First-principles data

PBEsol predicts that orthorhombic ordered Mg₀.₅Zn₀.₅Te [Pmc2₁] has a conventional cell volume (8 atoms) of 244.8 Å³.